## orthorhombic trimanganese carbide in Pnma
r2SCAN meta-GGA results
cell volume per atom: 10.7 Å3/atom

## wurtz-kesterite Ag2CdS4Sn
HSE06 + SOC results
ni at 900 K: 2.3e+15 cm⁻³

## (010)-oriented monoclinic As2Pt2Sr surface in P2_1/c
r²SCAN+rVV10 results
vacuum work function: 4.01 eV

## tetragonal MgRu5V4 in P4/mmm
r2SCAN meta-GGA results
intraband plasma frequency: 3.66 eV
root-mean-square Fermi velocity: 3.07 ×10⁵ m/s
ρλ: 13.4 ×10⁻¹⁶ Ω m²
lowest free-carrier plasma energy: 1.59 eV
largest principal plasma frequency: 4.33 eV
product of bulk resistivity and mean free path (ρ0λ) along the optimal axis: 9.44 ×10⁻¹⁶ Ω m²

## orthorhombic Al2Cu3Th in Cmmm
r2SCAN meta-GGA results
N(EF) with SOC: 0.35 per eV per atom

## (001)-oriented orthorhombic Hf3HgN surface in Cmcm
r2SCAN meta-GGA results
surface energy σ: 1.97 J m-2

## Sr2PtSn6 in Amm2
r2SCAN meta-GGA results
N(EF): 0.37 per eV per atom

## monoclinic Hf3N6NbZr2 in C2/m
r2SCAN meta-GGA results
unscreened free-carrier plasma energy ħω_p: 5.84 eV
minimum unscreened plasma energy over polarizations: 5.07 eV
lowest bulk plasmon energy: 3.59 eV
transparency bandwidth above the plasmon resonance: 0.00 eV
−Re(ε)/Im(ε) at a wavelength of 633 nm: 2.3
solar absorptance at zero transmittance: 20 %

## rhombohedral LaO6Sr2Ta in R-3
DFT (PBEsol) results
cell volume per atom: 15.1 Å3/atom

## tetragonal Ge3PtSr in I4mm
PBEsol + SOC results
electron–phonon coupling constant λ: 0.39
relative contribution of the three lowest phonon branches to λ: 29 %
superconducting Tc: 0.19 K
Tc (anisotropic): 0.20 K
critical temperature Tc estimated with McMillan's equation: 0.22 K
Allen–Dynes Tc: 0.22 K
measured: superconducting temperature 1 K (BaNiSn3 type, polycrystal, resistivity)

## tetragonal Nb4Si3Ta in I4/mcm
r2SCAN meta-GGA results
optical absorption per unit volume of a small spherical particle in water between 400 and 700 nm: 12 μm²/μm³
optical absorption per unit volume of a small spherical particle in water between 700 and 1350 nm: 4.3 μm²/μm³

## rhombohedral IGZO in R3m, Ag at the Zn position (Ag_{Zn})
HSE06 hybrid DFT results
(+2/+1) defect level above the top of the valence band: 0.01 eV
(+2/+1) defect level below the bottom of the conduction band: 3.02 eV
(+1/0) defect level above the top of the valence band: 0.98 eV
(+1/0) defect level below the bottom of the conduction band: 2.05 eV
(0/-1) defect level above the top of the valence band: 2.13 eV
(0/-1) defect level below the bottom of the conduction band: 0.90 eV

## tetragonal AsGaInSb in P4/nmm
PET-MAD-S 1.6 (machine-learned potential) results
cell volume per atom: 23.4 Å3/atom

## trigonal AcO6SbSn in P-31c
r2SCAN meta-GGA results
zz component of the Ac electric-field-gradient tensor in its principal axis system: -20.0 ×10²¹ V/m²
actinium electric field gradient (EFG) asymmetry parameter: 0.00
zz component of the Sn electric-field-gradient tensor in its principal axis system: 4.19 ×10²¹ V/m²
tin electric field gradient (EFG) asymmetry parameter: 0.00
zz component of the Sb electric-field-gradient tensor in its principal axis system: 2.49 ×10²¹ V/m²
antimony electric field gradient (EFG) asymmetry parameter: 0.00

## monoclinic C13H9BrN2O2 in P2_1
r²SCAN + SOC results
r²SCAN bandgap including SOC: 2.11 eV

## tetragonal Hf2Pt4Sb4Zr in I-42m, Te at the Sb position (Te_{Sb}), Wyckoff 4c, x = 0, y = 0.5, z = 0
HSE06 hybrid DFT results
remark: further charges may be stable
(+1/0) defect level above the top of the valence band: 1.44 eV
(+1/0) defect level below the bottom of the conduction band: 0.03 eV